Density: calculated and measured

### DySF (P4/nmm)
| source | value | notes |
|---|---|---|
| r2SCAN+rVV10 | 7.45 g/cm³ | calculated |
| r2SCAN meta-GGA | 7.37 g/cm³ | calculated |
| measured | 7.31 g/cm³ | tetragonal PbFCl type, X-ray density |

### TlCl (Fm-3m)
| source | value | notes |
|---|---|---|
| DFT (PBE) | 5.731 g/cm³ | calculated |
| HSE06 hybrid DFT | 5.767 g/cm³ | calculated |
| r2SCAN meta-GGA | 5.98 g/cm³ | calculated |
| r2SCANh | 5.95 g/cm³ | calculated |
| measured | 6.37 g/cm³ | NaCl structure |

### LiAg3O2 (Ibam)
| source | value | notes |
|---|---|---|
| DFT (PBEsol) | 7.361 g/cm³ | calculated |
| r2SCAN meta-GGA | 7.18 g/cm³ | calculated |
| r2SCAN+rVV10 | 7.32 g/cm³ | calculated |
| HSE06 hybrid DFT | 7.03 g/cm³ | calculated |
| DFT (PBE) | 6.912 g/cm³ | calculated |
| measured | 7.04 g/cm³ | - |

### antiperovskite Sr3SnO (Pm-3m)
| source | value | notes |
|---|---|---|
| DFT (PBE) | 4.752 g/cm³ | calculated |
| HSE06 hybrid DFT | 4.84 g/cm³ | calculated |
| r2SCAN meta-GGA | 4.842 g/cm³ | calculated |
| r2SCAN+rVV10 | 4.91 g/cm³ | calculated |
| HSEsol | 5.01 g/cm³ | calculated |
| DFT (PBEsol) | 4.979 g/cm³ | calculated |
| measured | 4.78 g/cm³ | perovskite type |

### Bi2WO6 (Pca21)
| source | value | notes |
|---|---|---|
| r2SCANh | 9.32 g/cm³ | calculated |
| HSEsol | 9.55 g/cm³ | calculated |
| DFT (PBEsol) | 9.44 g/cm³ | calculated |
| r2SCAN+rVV10 | 9.59 g/cm³ | calculated |
| HSE06+D3 | 9.71 g/cm³ | calculated |
| r2SCAN meta-GGA | 9.28 g/cm³ | calculated |
| measured | 9.5 g/cm³ | - |

### beta-Na3PS4
| source | value | notes |
|---|---|---|
| r2SCAN meta-GGA | 2.23 g/cm³ | calculated |
| optB86b-vdW | 2.27 g/cm³ | calculated |
| DFT (PBEsol) | 2.289 g/cm³ | calculated |
| HSE06 hybrid DFT | 2.2 g/cm³ | calculated |
| r2SCAN+rVV10 | 2.29 g/cm³ | calculated |
| measured | 2.2 g/cm³ | cubic, approximate value |

### K2TiF6 (P-3m1)
| source | value | notes |
|---|---|---|
| r2SCAN+rVV10 | 3.17 g/cm³ | calculated |
| PBE0 | 2.93 g/cm³ | calculated |
| HSE06 hybrid DFT | 2.93 g/cm³ | calculated |
| r2SCAN+U+rVV10 | 3.17 g/cm³ | calculated |
| r2SCAN meta-GGA | 3.08 g/cm³ | calculated |
| r2SCAN+U | 3.07 g/cm³ | calculated |
| DFT (PBEsol) | 3.041 g/cm³ | calculated |
| DFT (PBE) | 2.853 g/cm³ | calculated |
| measured | 3.012 g/cm³ | relative density |
| measured | 2.992 g/cm³ | 293 K |

### ordered inverse spinel Mg2TiO4
| source | value | notes |
|---|---|---|
| r2SCAN meta-GGA | 3.55 g/cm³ | calculated |
| PBE0 | 3.57 g/cm³ | calculated |
| r2SCAN+U | 3.54 g/cm³ | calculated |
| r2SCAN+rVV10 | 3.58 g/cm³ | calculated |
| DFT-LDA | 3.663 g/cm³ | calculated |
| HSE06 hybrid DFT | 3.57 g/cm³ | calculated |
| r2SCANh | 3.58 g/cm³ | calculated |
| DFT (PBEsol) | 3.55 g/cm³ | calculated |
| measured | 3.52 g/cm³ | tetragonal |

### Ba3Sn2S7 (P21/c)
| source | value | notes |
|---|---|---|
| r2SCAN+rVV10 | 4.2 g/cm³ | calculated |
| measured | 4.12 g/cm³ | monoclinic, directly measured density |
| measured | 4.21 g/cm³ | monoclinic, X-ray diffraction |

### Mn4Ta2O9 (P-3c1)
| source | value | notes |
|---|---|---|
| r2SCAN+U | 6.84 g/cm³ | calculated |
| r2SCAN meta-GGA | 6.93 g/cm³ | calculated |
| measured | 6.81 g/cm³ | hexagonal, Mn4Nb2O9 type, X-ray density |

### NaCl-type HgPo
| source | value | notes |
|---|---|---|
| r2SCAN+rVV10 | 11.41 g/cm³ | calculated |
| DFT (PBEsol) | 11.62 g/cm³ | calculated |
| r2SCAN meta-GGA | 11.13 g/cm³ | calculated |
| HSE06 hybrid DFT | 11.25 g/cm³ | calculated |
| HSE06+D3 | 11.96 g/cm³ | calculated |
| measured | 11.1 g/cm³ | halite type |

### Mn3Al2Si3O12 (Ia-3d)
| source | value | notes |
|---|---|---|
| r2SCAN+U | 4.19 g/cm³ | calculated |
| HSE06 hybrid DFT | 4.2 g/cm³ | calculated |
| r2SCAN+U+rVV10 | 4.22 g/cm³ | calculated |
| measured | 4.2 g/cm³ | spessartine garnet, natural mineral |
| measured | 4.195 g/cm³ | spessartite, garnet, single crystal, 298 K, 95 mol% spessartite |
| measured | 4.16 g/cm³ | spessartine |
| measured | 4.18 g/cm³ | spessartite (garnet) |

### K2Mn3(AsO4)3 (C2/c)
| source | value | notes |
|---|---|---|
| r2SCAN+U | 4.22 g/cm³ | calculated |
| measured | 4.3 g/cm³ | calculated from X-ray cell |

### tolovkite (IrSbS) (P213)
| source | value | notes |
|---|---|---|
| vdW-DF3-opt2 | 10.26 g/cm³ | calculated |
| r2SCAN+D4 | 10.37 g/cm³ | calculated |
| HSE06 hybrid DFT | 10.45 g/cm³ | calculated |
| r2SCAN meta-GGA | 10.26 g/cm³ | calculated |
| r2SCAN+rVV10 | 10.37 g/cm³ | calculated |
| DFT (PBE) | 10.12 g/cm³ | calculated |
| measured | 10.45 g/cm³ | pyrite type, 298 K, ordered, X-ray density |
| measured | 10.5 g/cm³ | tolovkite, calculated from X-ray cell |

### CaSeO4·2H2O (C2/c)
| source | value | notes |
|---|---|---|
| r2SCAN+rVV10 | 2.83 g/cm³ | calculated |
| measured | 2.75 g/cm³ | 298 K |

### monoclinic ilvaite CaFe3Si2O8(OH)
| source | value | notes |
|---|---|---|
| r2SCAN+U | 4.03 g/cm³ | calculated |
| measured | 4 g/cm³ | ilvaite, monoclinic |
| measured | 4.1 g/cm³ | ilvaite, specific gravity of mineral |
| measured | 4.05 g/cm³ | ilvaite, monoclinic, calculated from X-ray cell |